r2SCAN run on Zr2Fe5SiB2 (space group Pm) finished: minimum Fe–B interatomic distance = 2.10 Å, minimum Fe–Si interatomic distance = 2.43 Å, minimum Zr–B interatomic distance = 2.49 Å
r2SCAN run on Au2In3Sn (space group R3m, No. 160) finished: minimum Au–In interatomic distance = 2.83 Å, minimum Au–Sn interatomic distance = 2.86 Å
r2SCAN run on Sc2GeP (space group R-3m, No. 166) finished: minimum Sc–P interatomic distance = 2.62 Å, minimum Sc–Ge interatomic distance = 2.81 Å
r2SCAN run on SrHg2Sn2 (space group C2/m, No. 12) finished: minimum Hg–Sn interatomic distance = 2.85 Å, minimum Sr–Hg interatomic distance = 3.49 Å
r2SCAN run on Ag4SiO4 (space group P42/n, No. 86) finished: minimum Si–O interatomic distance = 1.64 Å, minimum Ag–O interatomic distance = 2.12 Å
r2SCAN run on Cu2CdSiSe3S (space group Cm, No. 8) finished: minimum Si–S interatomic distance = 2.16 Å, minimum Cu–S interatomic distance = 2.27 Å, minimum Si–Se interatomic distance = 2.30 Å, minimum Cd–S interatomic distance = 2.58 Å
r2SCAN run on CrMnP2 (space group Pmn21, No. 31) finished: minimum Mn–P interatomic distance = 2.36 Å, minimum Cr–P interatomic distance = 2.39 Å
r²SCAN+rVV10 run on Na3Ba2USe6 (space group C2/m, No. 12) finished: minimum U–Se interatomic distance = 2.75 Å, minimum Na–Se interatomic distance = 2.98 Å, minimum Ba–Se interatomic distance = 3.20 Å
r2SCAN run on Ce3NiPt2InSn2 (space group Amm2, No. 38) finished: minimum Ni–Sn interatomic distance = 2.70 Å, minimum Ni–In interatomic distance = 2.78 Å, minimum Pt–In interatomic distance = 2.94 Å, minimum Ce–Pt interatomic distance = 3.05 Å
r²SCAN+rVV10 run on Ag3ThI2Cl6 (space group C2/m) finished: minimum Th–Cl interatomic distance = 2.69 Å, minimum Ag–I interatomic distance = 2.78 Å, minimum Ag–Cl interatomic distance = 2.80 Å
r2SCAN run on Sc2MnRh9 (space group P4/mmm, No. 123) finished: minimum Mn–Rh interatomic distance = 2.67 Å, smallest rhodium–rhodium separation d_min = 2.67 Å, minimum Sc–Rh interatomic distance = 2.73 Å
r2SCAN run on NaY(NH2)4 (space group Cc) finished: minimum N–H interatomic distance = 1.02 Å, minimum Y–N interatomic distance = 2.35 Å, minimum Na–N interatomic distance = 2.49 Å
r²SCAN+rVV10 run on Rb2SrPaTe4 (space group P2/m, No. 10) finished: minimum Pa–Te interatomic distance = 3.08 Å, minimum Sr–Te interatomic distance = 3.30 Å, minimum Rb–Te interatomic distance = 3.56 Å
r²SCAN+rVV10 run on Cs2NbI4F2 (space group I4/mmm, No. 139) finished: minimum Nb–F interatomic distance = 1.89 Å, minimum Nb–I interatomic distance = 2.86 Å, minimum Cs–I interatomic distance = 3.88 Å
r²SCAN+rVV10 run on Rb3VO2S2 (space group Fmm2) finished: minimum V–O interatomic distance = 1.67 Å, minimum V–S interatomic distance = 2.21 Å, minimum Rb–O interatomic distance = 2.86 Å
r2SCAN run on Sc6AuAl5 (space group Cmmm, No. 65) finished: minimum Sc–Al interatomic distance = 2.91 Å, minimum Sc–Au interatomic distance = 2.92 Å
r2SCAN run on Sc8Ni2Ag (space group C2/m, No. 12) finished: minimum Sc–Ni interatomic distance = 2.54 Å, minimum Sc–Ag interatomic distance = 2.94 Å, smallest scandium–scandium separation d_min = 3.10 Å
r²SCAN+rVV10 run on K2ThBr4Cl2 (space group C2/m, No. 12) finished: minimum Th–Cl interatomic distance = 2.67 Å, minimum Th–Br interatomic distance = 2.84 Å, minimum K–Cl interatomic distance = 3.11 Å
r²SCAN+rVV10 run on Cs2AuCl (space group Cmcm, No. 63) finished: smallest gold–gold separation d_min = 2.97 Å, minimum Cs–Cl interatomic distance = 3.37 Å
r2SCAN run on CaNiGe (space group P4/nmm, No. 129) finished: minimum Ni–Ge interatomic distance = 2.41 Å, minimum Ca–Ni interatomic distance = 2.97 Å
r²SCAN+rVV10 run on (H3O)CdCl3 (space group Pnma, No. 62) finished: minimum O–H interatomic distance = 1.00 Å, minimum H–Cl interatomic distance = 1.93 Å, minimum Cd–Cl interatomic distance = 2.55 Å
r²SCAN+rVV10 run on La6SiP2S3 (space group C2/m, No. 12) finished: minimum La–P interatomic distance = 2.96 Å, minimum La–Si interatomic distance = 2.99 Å, minimum La–S interatomic distance = 3.00 Å
r²SCAN+U run on Sr2FeZrO6 (space group Fm-3m, No. 225) finished: minimum Fe–O interatomic distance = 1.93 Å, minimum Zr–O interatomic distance = 2.06 Å, minimum Sr–O interatomic distance = 2.82 Å
r2SCAN run on Ca5Au2Sn (space group I4/mcm) finished: smallest gold–gold separation d_min = 2.80 Å, minimum Ca–Au interatomic distance = 3.07 Å, minimum Ca–Sn interatomic distance = 3.36 Å